Computed values

Task: estimate the GGA-PBEsol result for Al2InBNP3 (Cm).
Answer: unit-cell volume (16 atoms) 265.3 Å³

Task: estimate the optB88-vdW result for 3C-SiC.
Answer: unit-cell volume (Z = 4) 85.97 Å³

Q: What does GGA-PBEsol give for Ca3Zn4Sb4 (Immm)?
A: The unit-cell volume (Z = 2) is 521.3 Å³.

Task: estimate the r2SCAN+rVV10 result for Bi2 Pd2 Sr1 (P4/nmm, tetragonal).
Answer: unit-cell volume (Z = 2) 251.7 Å³

Q: What does MEAM (force field) give for Co1 Mn1 Ni6 (P4/mmm, tetragonal)?
A: The unit-cell volume (8 atoms) is 89.10 Å³ and the volume per atom is 11.14 Å³.

Task: estimate the SevenNet-0 (machine-learned potential) result for O6 Pb1 Sn1 Zr2 (P4/mmm, tetragonal).
Answer: unit-cell volume 148.3 Å³ and number of formula units Z 1

Task: estimate the r²SCAN result for Br4 Hg2 O5 Sb4 (C2/c, monoclinic).
Answer: unit-cell volume (Z = 4) 1572 Å³

Q: What does r²SCAN give for MgHf4N5 (I4/m)?
A: The unit-cell volume is 226.8 Å³ and the number of atoms in the cell is 20.

Q: What does r²SCAN give for Be37 P26 Si5 (C222, orthorhombic)?
A: The unit-cell volume (136 atoms) is 1865 Å³.

Q: What does GGA-PBEsol give for AlSi2Se6 (C222)?
A: The unit-cell volume is 582.3 Å³, the number of atoms in the cell is 18 and the volume per atom is 32.35 Å³.

Q: What does GGA-PBEsol give for Al5 Nb1 Ti2 (Pmm2, orthorhombic)?
A: The unit-cell volume (8 atoms) is 125.9 Å³ and the volume per atom is 15.74 Å³.

Task: estimate the GGA-PBEsol result for Hf1 O4 V1 (Pc, monoclinic).
Answer: unit-cell volume (12 atoms) 131.7 Å³

Task: estimate the r2SCAN+rVV10 result for S1 Se7 W3 Zr1 (Cm, monoclinic).
Answer: unit-cell volume (24 atoms) 523.3 Å³ and volume per atom 21.80 Å³

Q: What does r²SCAN give for As1 Cu1 Rh1 (P4/nmm, tetragonal)?
A: The unit-cell volume (Z = 2) is 83.76 Å³.

Task: estimate the HSE result for As1 B1 O6 Ti1 (Fdd2, orthorhombic).
Answer: unit-cell volume (Z = 8) 1063 Å³ and volume per atom 14.76 Å³

Q: What does r2SCAN+rVV10 give for thenardite-type Cd2SiO4?
A: The unit-cell volume (56 atoms) is 692.2 Å³.

Q: What does PET-OMat-S (machine-learned potential) give for Mg5 S3 Se1 Te1 (Imm2, orthorhombic)?
A: The unit-cell volume (20 atoms) is 404.7 Å³ and the volume per atom is 20.23 Å³.

Q: What does r²SCAN give for Al3 La1 Na1 Si5 (P3m1, trigonal)?
A: The unit-cell volume is 213.8 Å³, the number of formula units Z is 1 and the volume per atom is 21.38 Å³.

Q: What does PET-OMat-S+D3(BJ) (machine-learned potential) give for NaHgInBr6 (P312)?
A: The unit-cell volume is 274.0 Å³ and the number of formula units Z is 1.

Q: What does r2SCAN+U+rVV10 give for Mn3 O8 Te2 (C2/m, monoclinic)?
A: The unit-cell volume is 355.4 Å³ and the number of formula units Z is 2.

Task: estimate the N12 result for Ag1 Pt1 Zn2 (Fm-3m, cubic).
Answer: unit-cell volume 235.5 Å³, number of formula units Z 4 and volume per atom 14.72 Å³

Task: estimate the r²SCAN result for ScHfPtZn (F-43m).
Answer: unit-cell volume 288.5 Å³ and number of formula units Z 4

Task: estimate the PBE+U result for Co1 Lu3 O6 (Cmc21, orthorhombic).
Answer: unit-cell volume 501.2 Å³, number of atoms in the cell 40 and volume per atom 12.53 Å³

Task: estimate the r²SCAN result for Al1 Ni6 Zn1 (P4/mmm, tetragonal).
Answer: unit-cell volume 87.92 Å³ and number of formula units Z 1

Task: estimate the r2SCAN+D3(BJ) result for S8 Ti1 V2 Zr1 (C2/m, monoclinic).
Answer: unit-cell volume (24 atoms) 458.2 Å³ and volume per atom 19.09 Å³

Task: estimate the GGA-PBEsol result for Co2 Ni1 Si6 (Cmmm, orthorhombic).
Answer: unit-cell volume (36 atoms) 457.2 Å³ and volume per atom 12.70 Å³

Task: estimate the GGA-PBEsol result for Ca2 Rh1 (I4/mmm, tetragonal).
Answer: unit-cell volume 155.6 Å³, number of atoms in the cell 6 and volume per atom 25.94 Å³

Task: estimate the r2SCAN+D3(BJ) result for P2 Sc3 Sn1 (P63/mmc, hexagonal).
Answer: unit-cell volume (Z = 2) 245.2 Å³

Q: What does rigid-ion Morse (force field) give for MnTiO3-II?
A: The unit-cell volume (hexagonal axes, Z = 6) is 322.6 Å³.

Q: What does optB88-vdW give for L12 LaPd3 (Pm-3m)?
A: The unit-cell volume is 76.93 Å³ and the number of atoms in the cell is 4.

Q: What does r²SCAN give for K3Cu(CN)4 (R3c)?
A: The unit-cell volume (hexagonal axes, 72 atoms) is 1372 Å³.

Task: estimate the SevenNet-0 (machine-learned potential) result for Gd1 H1 S1 (P4/nmm, tetragonal).
Answer: unit-cell volume 96.70 Å³ and number of atoms in the cell 6